the Ca-La-Bi compound CaLa3Bi4 (Pm-3m, cubic) was studied in r2SCAN+rVV10, where its R(450 nm) equals 38 %, its R(550 nm) equals 32 %, its R(633 nm) equals 32 % and its R(650 nm) equals 32 %.
the Zr-Os-Ir compound Zr5OsIr2 (Amm2, orthorhombic) was studied in r²SCAN (remark: 30% if the elements aren't told apart), where its Wulff area ratio A_{hkl}/A_total for the dominant form equals 18 %.
BaSrCd2O2S2 (P3m1) was studied in r2SCAN+D3(BJ), where its harmonic average of the effective mass of holes over crystal directions equals 0.686 m_0.
the cobalt vanadium silicide Co6VSi4 (P-6m2, hexagonal) (lattice fixed to that of Co6ZrSi4) was studied in r²SCAN, where its net magnetic moment μ equals 0.32 μB per atom.
the aluminum chromium sulfide Al2CrS4 (P-1, triclinic) was studied in r²SCAN, where its m_e* (DOS) equals 2.0 m_0, its effective DOS N_c (T = 300 K) equals 7.3e+19 cm^-3, its ΔE to next CB (same spin) equals 0.83 eV, its effective mass of holes equals 1.1 m_0, its DOS effective mass m*_DOS (holes) equals 1.9 m_0 and its effective density of states in the valence band at 300 K equals 6.5e+19 cm^-3.
Ca3Pd9AuB2 (P-3m1) was studied in r²SCAN, where its free-carrier plasma energy without interband screening equals 3.57 eV, its lowest principal unscreened plasma frequency equals 3.05 eV, its Q_LSP (−ε′/ε″) at 633 nm equals 0.17, its absorptance averaged over the solar spectrum in the opaque limit equals 42 %, its luminous transmittance of a 10 nm thick film equals 24 % and its energy width ΔE of the hyperbolic window equals 0.00 eV.
Within r²SCAN, the Zr-Rh-Zn compound Zr2RhZn16 (R3m, rhombohedral) is found to have a modulus of elasticity in shear of 61.1 GPa, a Young's modulus E of 156 GPa, a Poisson's ratio σ of 0.28, a crystallographic density D_x of 7.94 g cm⁻³, a bulk modulus under hydrostatic loading of 116 GPa and a universal anisotropy factor A_U of 0.04.
Within r2SCAN with spin–orbit coupling, CsAlP2Se3S4 (C2, monoclinic) is found to have a magnitude of the valence-band spin splitting of 5 meV, a valence-band spin-splitting strength α_v of 0.16 eV Å, a conduction-electron spin splitting of 5 meV and a conduction-band spin-splitting coefficient α of 0.26 eV Å.